Simulation summary

When ZnPdF4 (space group I-4) is calculated with HSE06, the theoretical least direct gap is 3.05 eV and the theoretical band gap with spin-orbit coupling is 2.58 eV. When the random-alloy phase of HgCdTe (Hg content 74.3%) (space group F-43m) is calculated with r2SCAN+rVV10, the energy of formation is -0.25 eV per atom. When the point defect Zn_i in MgZn2O3 (space group Imm2) (at the chemical potential limit most favorable to the defect) is calculated with r2SCAN with HSE06 band edges (remark: further charges may be stable), the formation energy with Fermi level at valence band top (charge +2) is -1.80 eV. When LaIn2S4 (space group Cmcm) is calculated with r²SCAN, the interband ε2 (3 eV) is 3.5 and the interband ε2 (5 eV) is 10. When YNiPt2 (space group P4/mmm) is calculated with r²SCAN, the sizes of spin moments (with spin-orbit coupling, Ni) is 0.53 μB and the net spin moment (with spin-orbit coupling) is 0.53 μB per formula unit. We ran r2SCAN+rVV10 on rock-salt LaP (space group Fm-3m) and found that its shear modulus is 48.7 GPa, its Young's modulus is 121 GPa, its Poisson ratio is 0.24, its density is 5.09 g/cm³, its hydrostatic bulk modulus is 78.3 GPa and its universal anisotropy index is 0.63. As measured, it has a density of 5.22 g/cm³ and a bulk modulus of 67 GPa. We ran r2SCAN+rVV10 on Hg4SiSe6 (space group Cc) and found that its hole mass (at 11° from [10−1]) is 0.55 m_e, its hole mass (along b) is 1.3 m_e and its hole mass (at 11° from [101]) is 1.4 m_e. We ran r2SCAN with spin–orbit coupling on electrons in the conduction band of C12H21N2NaS (space group P-1) (remark: The electrons are so heavy that they may hop rather than move in bands, which the calculation assumes) and found that its Seebeck coefficient at 900 K (doping 1e+18 per cm³) is -779 μV/K, its Seebeck coefficient at 900 K (doping 1e+19 per cm³) is -580 μV/K, its Seebeck coefficient at 900 K (doping 1e+20 per cm³) is -382 μV/K and its Seebeck coefficient at 900 K (doping 1e+21 per cm³) is -187 μV/K.